Calculated properties

Crystal; Space group; Theory; Remark; Result
RuGa2Al6; P-62m; HSE; -; "cell volume 143.6 Å³; number of atoms in the cell 9"
PbGaI5; P4/n; r²SCAN+rVV10; -; "unit cell volume (Z = 2) 587.3 Å³; volume per atom 41.95 Å³"
Sr2RuNbO6; P4/mmm; GGA-PBE; -; "unit cell volume 129.7 Å³; number of formula units Z 1"
HgCo2O4; Fd-3m; r²SCAN+U; -; "cell volume V 597.5 Å³; number of formula units Z 8"
CuGa7Al8Sb16; P1; HSEsol; -; volume of the conventional unit cell (32 atoms) 900.8 Å³
BaZnF4; I4_1/a; HSE; -; "conventional cell volume 406.1 Å³; number of atoms in the cell 24"
Sc4Ti2N; I4/mmm; GGA-PBEsol; -; "unit-cell volume 275.5 Å³; number of formula units Z 2"
CaCo2Sb2; I4/mmm; GGA-PBEsol; -; "unit-cell volume (Z = 2) 193.9 Å³; volume per atom 19.39 Å³"
SnCd3STe3; P3m1; HSE; -; "volume of the unit cell (8 atoms) 272.3 Å³; volume per atom 34.04 Å³"
CaH2S2; P-3m1; PBEsol+D3(BJ); -; unit cell volume (5 atoms) 87.33 Å³
Mg2ZnC3N6; C2/m; GGA-PBEsol; doubtful: it relaxed to a cell whose proportions differ from the given one's by over 8%; "unit cell volume 257.1 Å³; number of atoms in the cell 24; volume per atom 10.71 Å³"
KRbAuBr3Cl; Pm; DFT-LDA; -; "volume of the unit cell 215.4 Å³; number of formula units Z 1; volume per atom 30.78 Å³"